Computed values

Calculations on a vacancy on the Cs sublattice in CdCsP3O9 [Pnma, #62] with r²SCAN with HSE06 band edges (remark: further charges may be stable) yield a (0/1−) thermodynamic transition level above the valence band edge of 1.73 eV and a (0/1−) thermodynamic transition level below the conduction band edge of 4.69 eV.
With r²SCAN with HSE06 band edges, we obtain for Sc3Si5 on germanium(110) an n-type SBH of 0.26 eV and a p-type SBH of 0.39 eV.
With HSE06 + spin-orbit coupling, we obtain for the gallium phosphide/Al0.0625Ga0.9375As0.25P0.75 heterojunction, pseudomorphic on GaP(110) a conduction-band edge of Al0.0625Ga0.9375As0.25P0.75 above that of GaP of -0.0752 eV, a valence-band edge of GaP above that of Al0.0625Ga0.9375As0.25P0.75 of -0.195 eV, a computed band gap E_g of GaP of 2.22 eV and a computed band gap E_g of Al0.0625Ga0.9375As0.25P0.75 of 1.95 eV.
Calculations on Nb3GeC2 [P63/mmc] with DFT-r2SCAN yield a mean net atomic charge of Nb from Bader analysis of 1.51 e, a mean net atomic charge of Ge from Bader analysis of -0.84 e and a mean net atomic charge of C from Bader analysis of -1.84 e.
With DFT-HSE06, we obtain for gallium zirconium selenide (GaZrSe) [P4/nmm, #129] a computed electronic band gap of 0.00 eV.
Calculations on indium tin antimonide (InSn2Sb) [I-42d, #122] with MS2 yield a volume of 36.2 A^3/atom.
With r²SCAN + spin-orbit coupling, we obtain for holes in β-CdC2O4 a Seebeck coefficient S at T = 900 K and doping concentration 1e+18 cm⁻³ of 826 μV K⁻¹, a Seebeck coefficient S at T = 900 K and doping concentration 1e+19 cm⁻³ of 627 μV K⁻¹, a Seebeck coefficient S at T = 900 K and doping concentration 1e+20 cm⁻³ of 429 μV K⁻¹ and a Seebeck coefficient S at T = 900 K and doping concentration 1e+21 cm⁻³ of 231 μV K⁻¹.
With r²SCAN + spin-orbit coupling, we obtain for holes in copper zirconium selenide (Cu2ZrSe3) [C2/m, #12] (remark: The undoped crystal's own electrons and holes change the coefficient by 10 μV/K or more up to 10¹⁸ per cm³ at 600 K and up to 10¹⁹ at 900 K, and the second set's often at heavier doping and lower temperature too. Those values, of which some even have their sign reversed, hang on the gap, and on giving electrons and holes the same relaxation time. r2SCAN usually makes a gap too narrow) a Seebeck coefficient S at room temperature and doping concentration 1e+18 cm⁻³ of 461 μV K⁻¹, a Seebeck coefficient S at room temperature and doping concentration 1e+19 cm⁻³ of 270 μV K⁻¹, a Seebeck coefficient S at room temperature and doping concentration 1e+20 cm⁻³ of 125 μV K⁻¹ and a Seebeck coefficient S at room temperature and doping concentration 1e+21 cm⁻³ of 76 μV K⁻¹.
With r²SCAN+U+rVV10, we obtain for BaMnO2At [Cmcm] an absolute value of the nuclear quadrupole coupling constant of manganese of 79.5 MHz, a position of the highest-frequency peak in the manganese NQR spectrum of 23.6 MHz, an O-site V_zz of -3.50 ×10²¹ V/m², an asymmetry parameter of the electric field gradient at O of 0.44, an absolute value of the nuclear quadrupole coupling constant of oxygen of 2.17 MHz and a position of the highest-frequency peak in the oxygen NQR spectrum of 0.627 MHz.
Calculations on intermetallic Ca4MgIn5 [P4/mmm, #123] with DFT-r2SCAN yield a reflectance at a wavelength of 450 nm of 58 %, a reflectance at a wavelength of 550 nm of 60 %, a reflectance at a wavelength of 633 nm of 70 % and a reflectance at a wavelength of 650 nm of 71 %.
Calculations on cobalt rhodium germanide (Co3Rh4Ge) [I4/mmm, #139] (treated as non-magnetic) with DFT-r2SCAN yield a volume of 12.4 A^3/atom.
With r²SCAN+rVV10, we obtain for cesium molybdenum selenide (CsMo3Se3) [P6_3/m, #176] a DOS at E_F of 0.009 per eV per atom.
With DFT-r2SCAN, we obtain for CdLiCsP2O7 [Pmc2_1, #26] a mean net atomic charge of Cs from Bader analysis of 0.91 e, a mean net atomic charge of Li from Bader analysis of 0.90 e, a mean net atomic charge of Cd from Bader analysis of 1.41 e, a mean net atomic charge of P from Bader analysis of 3.86 e and a mean net atomic charge of O from Bader analysis of -1.56 e.
Calculations on Al at the Si position in zircon (ZrSiO4) with DFT-HSE06 yield a (1+/0) thermodynamic transition level above the valence band edge of 0.19 eV, a (1+/0) thermodynamic transition level below the conduction band edge of 6.26 eV, a (0/1−) thermodynamic transition level above the valence band edge of 0.60 eV and a (0/1−) thermodynamic transition level below the conduction band edge of 5.85 eV.
Calculations on a random alloy of MgMoxCr1−xO4 (x = 0.75) [C2/m, #12] with DFT-r2SCAN yield a volume of 13.1 A^3/atom.
With DFT-r2SCAN, we obtain for a (001)-oriented surface of copper zirconium fluoride (Cu2ZrF8) [I222, #23] (top layer 2 F, then Cu and 2 F) a Δz of surface F (positive away from the slab center) of -2.63 angstrom.
Calculations on zinc oxide (10−10) with a bismuth(0001) overlayer with r²SCAN+rVV10 with HSE06 band edges yield an n-type SBH of 0.351 eV.
Calculations on iron antimonide (Fe2Sb3) [R-3c, #167] with DFT-PBEsol yield an electronic DOS in a window of about ±0.2 eV centered on the Fermi energy of 0.745 states/eV per atom, a spin polarisation near the Fermi level of -24.95 %, a maximum atom-resolved spin moment of 0.516 μB, a MAE (positive for easy axis) of 0.043 meV atom⁻¹, a magnetocrystalline anisotropy energy density (positive for an easy axis) of 0.367 MJ/m³ and a m_L (most magnetic element) of 0.027 μB.
Calculations on barium cobalt nickel germanide (BaCoNiGe2) [I-4m2, #119] with DFT-r2SCAN yield a Ge-site V_zz of 7.26 ×10²¹ V/m², an asymmetry parameter of the electric field gradient at Ge of 0.22, an absolute value of the nuclear quadrupole coupling constant of germanium of 34.4 MHz and a position of the highest-frequency peak in the germanium NQR spectrum of 5.71 MHz.
Calculations on potassium iridium oxide (K3Ir2O6) [R-3, #148] with r²SCAN + spin-orbit coupling (remark: may be wrong, to judge by measurements) yield a magnetic anisotropy constant K of -54.5 MJ/m³ and a magnetocrystalline anisotropy (MCA) of -61 meV per magnetic atom.
With DFT-r2SCAN, we obtain for intermetallic LaMg5Ga3 [Cmcm, #63] a nearest-neighbour bond length d(Mg–Ga) of 2.69 angstrom and a nearest-neighbour bond length d(La–Ga) of 3.29 angstrom.
With DFT-r2SCAN, we obtain for a (101)-oriented surface of intermetallic Hf5NbFe4 [P4/mmm, #123] (9.2 Å thick film) (remark: doubtful) a WF of 3.98 eV.
Calculations on a sheet of iron chloride (FeCl2) (bilayer, 180° twist, Cl on top of Cl) with rev-vdW-DF2 yield an electronic DOS in a window of about ±0.2 eV centered on the Fermi energy of 0.801 states/eV per atom, a spin polarisation near the Fermi level of -100 %, a maximum atom-resolved spin moment of 3.498 μB and a binding energy per unit area between the two layers of 0.161 J m-2.
Calculations on strontium gold scandium sulfide (SrAuScS3) [P2_1/m, #11] (at 600 kelvin) with DFT-r2SCAN yield a median speed of heat-carrying phonons along the lowest-κ direction of 1.1 km/s and a median τ of heat-carrying phonons along the direction of lowest κ of 4.3 ps.
With DFT-r2SCAN, we obtain for La4ZnSn3 [Pmm2] a Zn-site V_zz of -2.66 ×10²¹ V/m², an asymmetry parameter of the electric field gradient at Zn of 0.75, an absolute value of the nuclear quadrupole coupling constant of zinc of 7.85 MHz and a position of the highest-frequency peak in the zinc NQR spectrum of 2.16 MHz.
With r²SCAN shifted to the HSE06 gap, we obtain for Sr2CuF7 [C2/c] a direct-transition absorption onset at α = 1 × 10⁴ cm⁻¹ of 2.97 eV, a computed absorption edge offset above E_g of 0.07 eV, a direct-transition absorption onset at α = 10 × 10⁴ cm⁻¹ of 5.09 eV, an optical absorption coefficient for vertical transitions at a wavelength of 589 nm of 0.00 per μm and an ideal solar conversion efficiency of a 0.5 micron thick PV cell without phonon-assisted absorption of 4.7 %.
With DFT-r2SCAN, we obtain for bismuth protactinium molybdenum oxide (Bi2PaMoO8) [Cmmm, #65] a m_e* of 0.72 m₀.
Calculations on electrons in gallium selenide (Ga7Se10) [R32, #155] with r²SCAN + spin-orbit coupling yield a Seebeck coefficient S at T = 900 K and doping concentration 1e+18 cm⁻³ of -727 μV K⁻¹, a Seebeck coefficient S at T = 900 K and doping concentration 1e+19 cm⁻³ of -529 μV K⁻¹, a Seebeck coefficient S at T = 900 K and doping concentration 1e+20 cm⁻³ of -331 μV K⁻¹ and a Seebeck coefficient S at T = 900 K and doping concentration 1e+21 cm⁻³ of -139 μV K⁻¹.
With r²SCAN+rVV10 with HSE06 band edges, we obtain for calcium(111) [Fm-3m]/lutetium oxide (110) [Ia-3] (remark: this method failed a lab check: a barrier's change between two metals on one substrate) an n-type SBH of 0.79 eV and a p-type SBH of 4.93 eV.
With r²SCAN+rVV10, we obtain for non-crystalline Ga0.65Zn0.35O1.325 (remark: a learned potential made the glass; this method failed its lab check; its conductivities tend to be low) an Allen–Feldman thermal conductivity κ_AF at T = 600 K of 0.935 W m-1 K-1.
With DFT-r2SCAN, we obtain for barium aluminum nitride (Ba3Al2N4) [Pnna, #52] a F_vib(50 K) of 58 meV atom⁻¹, a F_vib(100 K) of 55 meV atom⁻¹, a F_vib(200 K) of 41 meV atom⁻¹, a F_vib(298 K) of 19 meV atom⁻¹, a F_vib(600 K) of -86 meV atom⁻¹ and a F_vib(1000 K) of -281 meV atom⁻¹.
Calculations on Be3Zn2Si5N10 [Pc, #7] with DD-r²SCANH with spin-orbit coupling yield a computed electronic band gap of 7.12 eV.